Calculated properties

Within r²SCAN+rVV10, harmonic, at constant volume, CoMo<sub>3</sub>P<sub>4</sub> [No. 194] is found to have a constant-volume heat capacity at 298 K (r2SCAN, harmonic approximation) of 168.8 J/(mol K). TaLi<sub>3</sub>O<sub>4</sub> [No. 217] was studied in r²SCAN, harmonic, at constant volume, where its constant-volume heat capacity at 298 K (r2SCAN, harmonic approximation) equals 149.6 J/(mol K). Within r²SCAN, harmonic, at constant volume, NiPb<sub>15</sub>S<sub>32</sub> [No. 79] is found to have a constant-volume heat capacity at 298 K (r2SCAN, harmonic approximation) of 1114 J/(mol K). Within r²SCAN, harmonic, at constant volume, LaCuAl3 [I4mm] is found to have a constant-volume heat capacity at 298 K (r2SCAN, harmonic approximation) of 114.0 J/(mol K). cubic antiperovskite AlLa<sub>3</sub>N (at: R) was studied in r²SCAN, harmonic, at constant volume, where its constant-volume heat capacity at 298 K (r2SCAN, harmonic approximation) equals 118.0 J/(mol K). Within r²SCAN, harmonic, at constant volume, BaS<sub>8</sub> [No. 5] (element: Ba) is found to have a constant-volume heat capacity at 298 K (r2SCAN, harmonic approximation) of 200.7 J/(mol K). ZnNiLa<sub>2</sub> [No. 11] was studied in r²SCAN, harmonic, at constant volume, where its constant-volume heat capacity at 298 K (r2SCAN, harmonic approximation) equals 97.6 J/(mol K). Fe<sub>4</sub>Nb<sub>2</sub>Hf<sub>2</sub>Ge<sub>3</sub>Si<sub>4</sub> [No. 139] was studied in r²SCAN, harmonic, at constant volume, where its constant-volume heat capacity at 298 K (r2SCAN, harmonic approximation) equals 336 J/(mol K).